GaInO3 in R3c / DFT (PBEsol) / cell volume V (hexagonal axes, 30 atoms) 331.9 Å³
CsKH2Br4 in I422 / DFT (PBEsol) / cell volume 494.4 Å³ / number of atoms in the cell 16 / volume per atom 30.90 Å³
Mg3CdTe2S2 in Cmm2 / DFT (PBEsol) / conventional cell volume 445.8 Å³ / number of formula units Z 2
Cs4Pb4Br11Cl in Pm / DFT-LDA / unit cell volume 677.5 Å³ / number of formula units Z 1
Pb2Bi2O4S in C2/m / DFT (PBE) / volume of the conventional unit cell 372.6 Å³ / number of atoms in the cell 18
α-cristobalite SiO2 in P43212 / r2SCAN meta-GGA / unit cell volume (12 atoms) 172.1 Å³
VW2 in I4/mmm / r2SCAN+SOC / conventional cell volume 89.56 Å³ / number of formula units Z 2
CdMg3S4 in Pmm2 / revTPSS / conventional cell volume 188.5 Å³ / number of formula units Z 1
Cs2LiMnCl6 in C2/m / r2SCAN+U+rVV10 / cell volume V 530.2 Å³ / number of atoms in the cell 20 / volume per atom 26.51 Å³
Mg8PdAu2 in Immm / r2SCAN meta-GGA / cell volume V 419.1 Å³ / number of atoms in the cell 22 / volume per atom 19.05 Å³
NaLaTe2 in R-3m / rev-vdW-DF2 / volume of the unit cell (hexagonal axes) 409.2 Å³ / number of atoms in the cell 12
Au2In3 in P-3m1 / PET-MAD-S 1.6 (machine-learned potential) / cell volume V 116.2 Å³ / number of atoms in the cell 5
CsLiPaTe3 in P2_1/m / r2SCAN+rVV10 / unit cell volume 461.8 Å³ / number of formula units Z 2
Fe2VGa in Fm-3m / r2SCAN+rVV10 / cell volume (Z = 4) 192.3 Å³
CdI2-type silicon disulfide in P-3m1 / r2SCAN+D4 / conventional cell volume (3 atoms) 54.99 Å³ / volume per atom 18.33 Å³
LiFeO2 (lithium iron(III) oxide) in P6_3mc / HSE06 hybrid DFT / unit-cell volume 146.2 Å³ / number of atoms in the cell 16